{"compound": "CuTeBrCl4", "space_group": "C2", "method": "r²SCAN+U+rVV10", "volume of the conventional unit cell (14 atoms) [Å³]": 362.0}
{"compound": "YScSb2", "space_group": "R-3m", "method": "r²SCAN", "volume of the conventional unit cell (hexagonal axes) [Å³]": 332.4, "number of formula units Z": 3}
{"compound": "SrAs2V2O8", "space_group": "R-3", "method": "PBE+U", "volume of the conventional unit cell (hexagonal axes) [Å³]": 517.1, "number of atoms in the cell": 39}
{"compound": "Y2ZnFe3", "space_group": "R-3m", "method": "r²SCAN", "remark": "doubtful", "volume of the conventional unit cell (hexagonal axes, Z = 3) [Å³]": 312.2}
{"compound": "HgZnSSe", "space_group": "Cm", "method": "vdW-DF-C09", "volume of the conventional unit cell [Å³]": 392.6, "number of formula units Z": 4}
{"compound": "Fe2OBr4", "space_group": "C2/m", "method": "r²SCAN+U+rVV10", "volume of the conventional unit cell (Z = 2) [Å³]": 343.8}
{"compound": "Na5Ce3S8", "space_group": "R-3m", "method": "r²SCAN", "volume of the conventional unit cell (hexagonal axes, 48 atoms) [Å³]": 1136}
{"compound": "La2CrMoO8", "space_group": "C2", "method": "MACE-MPA-0 (machine-learned potential)", "volume of the conventional unit cell (24 atoms) [Å³]": 328.1}
{"compound": "Au2CuAgIn8", "space_group": "I4/mmm", "method": "PBEsol", "volume of the conventional unit cell (24 atoms) [Å³]": 541.8}
{"compound": "HfPd2", "space_group": "I4/mmm", "method": "PET-OMAD-S (machine-learned potential)", "volume of the conventional unit cell [Å³]": 98.92, "number of formula units Z": 2, "volume per atom [Å³]": 16.49}
{"compound": "SiSe2", "space_group": "P2_1/c", "method": "LDA", "volume of the conventional unit cell [Å³]": 609.7, "number of atoms in the cell": 24, "volume per atom [Å³]": 25.40}
{"compound": "KDy2Cl7", "space_group": "P2_1/c", "method": "r²SCAN+rVV10", "volume of the conventional unit cell (Z = 4) [Å³]": 1064, "volume per atom [Å³]": 26.61}
{"compound": "Sc8AsP3Se4", "space_group": "R-3m", "method": "r²SCAN+SOC", "volume of the conventional unit cell (hexagonal axes, Z = 3) [Å³]": 951.7, "volume per atom [Å³]": 19.83}
{"compound": "Nb5Ni", "space_group": "Cmmm", "method": "r²SCAN", "volume of the conventional unit cell [Å³]": 201.1, "number of atoms in the cell": 12}
{"compound": "Zn2Zr3O8", "space_group": "C2/m", "method": "SevenNet-l3i5 (machine-learned potential)", "volume of the conventional unit cell (26 atoms) [Å³]": 345.5}
{"compound": "rock-salt YAs", "space_group": "Fm-3m", "method": "LDA", "volume of the conventional unit cell [Å³]": 184.4, "number of atoms in the cell": 8}
{"compound": "Ti7F27", "space_group": "P1", "method": "r²SCAN+U", "volume of the conventional unit cell [Å³]": 610.3, "number of atoms in the cell": 34, "volume per atom [Å³]": 17.95}
{"compound": "RuIr3", "space_group": "I4/mmm", "method": "vdW-DF-cx", "volume of the conventional unit cell (Z = 2) [Å³]": 111.9, "volume per atom [Å³]": 13.98}
{"compound": "alpha-LiAlO2", "space_group": "R-3m", "method": "PBE", "volume of the conventional unit cell (hexagonal axes, 12 atoms) [Å³]": 99.57, "volume per atom [Å³]": 8.297}
{"compound": "K2Lu3O(PO4)3", "space_group": "P6_3/m", "method": "r²SCAN", "volume of the conventional unit cell (Z = 2) [Å³]": 526.3}
{"compound": "Na2SiH6", "space_group": "P4_2/mnm", "method": "r²SCAN", "volume of the conventional unit cell (Z = 2) [Å³]": 197.1}
{"compound": "TaNb2W4Ru", "space_group": "R-3m", "method": "GAM", "volume of the conventional unit cell (hexagonal axes) [Å³]": 393.7, "number of formula units Z": 3}
{"compound": "cubic perovskite CsCdF3", "space_group": "Pm-3m", "method": "PBE", "volume of the conventional unit cell (5 atoms) [Å³]": 94.73}
{"compound": "Y2IrO5", "space_group": "P-1", "method": "r²SCAN", "volume of the conventional unit cell (32 atoms) [Å³]": 427.5}